DFT results

When Zn2In2F7 (C2/m) is calculated with r²SCAN, the Zn 3d projected DOS at the Fermi level (states/eV per Zn atom) is 0.002, the In 5s projected DOS at the Fermi level (states/eV per In atom) is 0.63, the In 5p projected DOS at the Fermi level (states/eV per In atom) is 0.045 and the F 2p projected DOS at the Fermi level (states/eV per F atom) is 0.047. When Pd3Ag (I4/mmm) is calculated with r²SCAN, the Pd 4d projected DOS at the Fermi level (states/eV per Pd atom) is 1.26 and the Ag 4d projected DOS at the Fermi level (states/eV per Ag atom) is 0.11. When Sc6Pd5Sb (Cmmm) is calculated with r²SCAN, the optical dielectric constant (real part, 633 nm) is -2.6 and the absorptive part ε2 of the complex permittivity for 633 nm light is 8.4. We ran r²SCAN on Ba3Zn2Ga3 (C2/m) and found that its EFG tensor eigenvalue Vzz for Zn is 7.29 ×10²¹ V/m², its (Vxx − Vyy)/Vzz at the Zn site is 0.47, its magnitude of CQ(Zn) is 21.5 MHz and its Zn NQR frequency ν_NQR (highest line) is 6.20 MHz. We ran r2SCAN+U on Sr4CoTaO8 (Cmmm) (at 300 kelvin) and found that its κL along a is 7.1 W m-1 K-1, its b-axis lattice thermal conductivity is 5.5 W m-1 K-1 and its phonon thermal conductivity parallel to c is 7.1 W m-1 K-1. We ran HSE on Cs3TlNp2O9 (P-3m1) and found that its calculated smallest valence-to-conduction band separation at the same k-point is 2.22 eV, its calculated band gap including spin-orbit coupling is 1.84 eV and its calculated min. direct gap (incl. SOC) is 1.84 eV. When barium oxide (BaO) (P6_3mc) is calculated with HSE06+BSE, the real part of the complex refractive index at 589 nm with excitonic effects is 2.074. In the lab, BaO (rock-salt, Fm-3m) shows a refractive index of 1.98 (at 589 nm). When In2AlP3 (I-4m2) is calculated with r²SCAN, the dNN(Al–P) is 2.40 Å and the dNN(In–P) is 2.54 Å. When MgS2 (Pnnm) is calculated with PET-OMAD-S (machine-learned potential), the lowest optical-branch frequency at the BZ center (negative for an imaginary mode) is 79.99 cm^-1, the Tr(κL)/3 at room temperature is 8.871 W m-1 K-1 and the average κL at room temperature (isotopically pure) is 9.012 W m-1 K-1. When monoclinic fergusonite lutetium niobate (fixed DyNbO4 cell) is calculated with r²SCAN, the transverse elastic wave velocity in the polycrystal is 2.810 km s⁻¹ and the elastic Debye temperature θD is 404.4 K. When BaPt2Au4 (I4/mmm) is calculated with r²SCAN, the electron occupation of the 5p subshell per barium atom is 6.0, the EF-referenced center of mass of the occupied Ba 5p partial DOS is -13.08 eV, the electron occupation of the 5d subshell per platinum atom is 9.2, the EF-referenced center of mass of the occupied Pt 5d partial DOS is -2.33 eV, the electron occupation of the 5d subshell per gold atom is 9.7 and the EF-referenced center of mass of the occupied Au 5d partial DOS is -4.17 eV. When wurtzite beryllium selenide (P6_3mc) is calculated with r²SCAN, the r2SCAN gap without SOC is 3.71 eV. Experiment gives BeSe (F-43m) a band gap of 4.0 eV. When ScCuAu4 (P4/mmm) is calculated with r²SCAN, the calculated band gap including spin-orbit coupling is 0.00 eV. We ran r²SCAN on Ca2PdCu (P2_1/m) and found that its unscreened Drude plasma frequency ħω_p is 4.33 eV, its lowest of the three principal unscreened plasma energies is 3.40 eV, its lowest plasmon energy is 7.27 eV, its plasmonic quality factor −ε1/ε2 at 633 nm is 0.63, its solar absorptance αs (opaque) is 41 % and its visible light transmittance of a 10 nm film is 41 %. We ran r²SCAN on Sc6Ru5Rh (Immm) and found that its avg. Bader vol. (Sc) is 10.0 Å^3, its avg. Bader vol. (Ru) is 22.6 Å^3 and its avg. Bader vol. (Rh) is 22.6 Å^3. We ran r2SCAN + spin-orbit coupling on MgMnO2 (Fd-3m) and found that its MAE per unit volume is 0.28 MJ/m³ and its MCA energy is 0.071 meV per magnetic atom.